DFT results

1. Tl₃USn₂S₆ (C2/m): hybrid DFT (HSE06) calculated minimum direct band gap 1.70 eV